compound & symmetry & method & result \\
\hline
monoclinic HfRh & P2₁/m & MS0 & unit-cell volume 68.73 Å³; number of formula units Z 2 \\
cubic ordered Mg₀.₅Zn₀.₅ & Pm-3m & GGA-PBEsol & unit-cell volume 34.51 Å³; number of atoms in the cell 2; volume per atom 17.25 Å³ \\
Mn4Fe2GeSi & P-4m2 & PET-OMat-S (machine-learned potential) & unit-cell volume 90.39 Å³; number of formula units Z 1 \\
triclinic Ag₂MnSe₃S & P1 & r2SCAN+rVV10 & unit-cell volume (Z = 11) 1705 Å³; volume per atom 22.14 Å³ \\